At the HSE06 with spin–orbit coupling level, electron carriers in ordered Hg0.25Zn0.75S (space group Pmn2_1, #31) shows a maximum power factor divided by relaxation time at 300 K of 1.8 ×10¹⁰ W/(m K² s), a maximum power factor divided by relaxation time at 600 K of 4.8 ×10¹⁰ W/(m K² s) and a maximum power factor divided by relaxation time at 900 K of 8.4 ×10¹⁰ W/(m K² s).

According to HSE06 with spin–orbit coupling, electron carriers in scheelite-type ThGeO4 has a max. power factor/τ (Seebeck magnitude ≥ 100 μV/K, T = 300 K) of 2.8 ×10¹⁰ W/(m K² s).

According to r2SCAN with spin–orbit coupling, electron carriers in Ca2HfS4 (space group Cmmm, #65) has a max. power factor/τ (Seebeck magnitude ≥ 100 μV/K, T = 300 K) of 8.3 ×10¹⁰ W/(m K² s).

At the r2SCAN with spin–orbit coupling level, electron carriers in ScTaO4 (space group Pnc2, #30) shows a max. power factor/τ (Seebeck magnitude ≥ 100 μV/K, T = 300 K) of 7.5 ×10¹⁰ W/(m K² s).